Simulation summary

[r²SCAN] wollastonite (calcium metasilicate) in P-1: fixed-lattice dE_CBM/dT at 300 K = -0.35 meV/K, ZPR_c at fixed lattice constants = -228 meV, fixed-lattice ΔE_CBM(300 K) = -283 meV
[r²SCAN] orthorhombic CuYBaS3 in Cmcm: fixed-lattice dE_CBM/dT at 300 K = -0.14 meV/K, ZPR_c at fixed lattice constants = -53 meV, fixed-lattice ΔE_CBM(300 K) = -80 meV
[r²SCAN] delafossite AgAlO2 in R-3m: fixed-lattice dE_VBM/dT at 300 K = 0.05 meV/K, fixed-lattice zero-point renormalisation of the valence band edge = 126 meV, VB edge energy shift ΔEv at 300 K excluding lattice expansion = 128 meV
[r²SCAN] MgSr2Ge2O7 melilite: fixed-lattice dE_CBM/dT at 300 K = -0.46 meV/K, ZPR_c at fixed lattice constants = -196 meV, fixed-lattice ΔE_CBM(300 K) = -276 meV
[r²SCAN] orthorhombic Ba3TeSe2 in Immm: fixed-lattice dE_VBM/dT at 300 K = 0.32 meV/K, fixed-lattice zero-point renormalisation of the valence band edge = 59 meV, VB edge energy shift ΔEv at 300 K excluding lattice expansion = 129 meV